DFT results

- Ti4FeZn [No. 123]: r²SCAN+rVV10 unit cell volume (Z = 1) 89.53 Å³, volume per atom 14.92 Å³
- Tb4C2N [C2/m]: r2SCAN unit-cell volume 263.5 Å³, number of formula units Z 2, volume per atom 18.82 Å³